DFT results

- HfGeN$_{2}$O (#9), (010) face, 6.2 Å film: SG4 (remark: doubtful: the cells may differ in a second way, such as a distortion that only some of them made, so their differences needn't come from the stated change) calculated E$_{g}$^dir 1.988 eV
- potassium sodium vanadium oxide KNaV$_{2}$O$_{6}$ (#15): r²SCAN + spin-orbit coupling SOC-corrected r2SCAN band gap 3.64 eV
- RbBa$_{3}$V$_{2}$ReO$_{12}$ (#164): HSE06 calculated band gap E$_{g}$ 4.29 eV
- magnesium indium oxide MgIn$_{3}$O (#221): r2SCAN electronic DOS in a window of about ±0.2 eV centered on the Fermi energy 0.412 states/eV per atom, elastic stiffness c11 41.95 GPa, elastic stiffness c12 56.95 GPa, elastic stiffness c44 -11.00 GPa
- strontium copper germanide Sr$_{2}$CuGe$_{2}$ (#12): r2SCAN orbital-resolved DOS at E$_{F}$ for Sr 4d (eV⁻¹ per Sr atom) 0.42, orbital-resolved DOS at E$_{F}$ for Cu 3d (eV⁻¹ per Cu atom) 0.16, orbital-resolved DOS at E$_{F}$ for Ge 4s (eV⁻¹ per Ge atom) 0.010, orbital-resolved DOS at E$_{F}$ for Ge 4p (eV⁻¹ per Ge atom) 0.66
- intermetallic Fe$_{2}$Pd$_{6}$Cu (#69): r2SCAN bare plasma frequency ω$_{pl}$ 5.55 eV, RMS Fermi velocity 5.42 ×10⁵ m/s, λ × ρ$_{0}$ 11.8 ×10⁻¹⁶ Ω m², lowest plasma frequency ω$_{p}$ 5.47 eV, plasma frequency along the direction where it is highest 5.59 eV, figure of merit ρλ along the optimal transport axis 10.6 ×10⁻¹⁶ Ω m²
- La2Rh3In (R-3m): r2SCAN unscreened plasma energy of the conduction electrons 3.52 eV, smallest eigenvalue of the unscreened plasma frequency tensor 3.35 eV, lowest plasmon energy 11.89 eV, LSPR quality factor −ε′/ε″ (λ = 633 nm) 0.04, solar absorptance of an opaque sample 43 %, luminous transmittance of a 10 nm thick film 23 %
- Ga$_{2}$O(PO$_{4}$) (#2): r2SCAN formation enthalpy -2.12 eV atom⁻¹
- Li$_{8}$Ba$_{3}$Ca$_{3}$Si$_{4}$N$_{12}$ (#3): DD-r²SCANH with spin-orbit coupling calculated band gap E$_{g}$ 3.71 eV
- BiN$_{2}$F$_{5}$ (#71), holes: r²SCAN + spin-orbit coupling (remark: The holes are so heavy that they may hop rather than move in bands, which the calculation assumes) Seebeck coefficient (1e+18 cm⁻³ doping, 300 K) 830 μV K⁻¹, Seebeck coefficient (1e+19 cm⁻³ doping, 300 K) 631 μV K⁻¹, Seebeck coefficient (1e+20 cm⁻³ doping, 300 K) 433 μV K⁻¹, Seebeck coefficient (1e+21 cm⁻³ doping, 300 K) 230 μV K⁻¹
- lanthanum iron gallium oxide La$_{2}$FeGaO$_{6}$ (#14): r²SCAN+U net magnetization 0.00 μ_B/atom
- Al$_{3}$BC$_{3}$ (#185), at 600 K: r2SCAN median phonon group velocity (heat-carrying modes, κ$_{max}$ direction) 4.8 km s⁻¹, median lifetime of heat-carrying phonons along the direction of highest thermal conductivity 19 ps
- AgSbTe2 (R-3m): r²SCAN+rVV10 unscreened plasma energy of the conduction electrons 2.78 eV, lowest plasmon energy 6.53 eV, interband absorption onset energy 0.73 eV, solar absorptance of an opaque sample 33 %, luminous transmittance of a 10 nm thick film 5 %, hyperbolic bandwidth 0.00 eV
- amorphous 45TiO$_{2}$-36.7BaO-18.3Nb$_{2}$O$_{5}$ (mol%): r²SCAN+rVV10 (remark: a learned potential made the glass) average Born dynamical charge of barium 2.91 e, average Born dynamical charge of niobium 5.32 e, average Born dynamical charge of oxygen -2.32 e, average Born dynamical charge of titanium 4.47 e
- La8RuPd2C (P2/m): r2SCAN magnitude of the Pd quadrupole coupling constant 140 MHz, position of the highest-frequency peak in the palladium NQR spectrum 40.2 MHz, electric field gradient (EFG) V$_{zz}$ at carbon nuclei 0.20 ×10²¹ V/m², η$_{Q}$(C) 0.07
- MgZn3Se4 (P-43m), at 300 K: r2SCAN third- to second-order force ratio F$_{3}$/F$_{2}$ in percent at classical thermal displacements 21, percent of heat-carrying phonon scattering due to four-phonon processes 16, percentage contribution of tunneling to thermal conductivity 1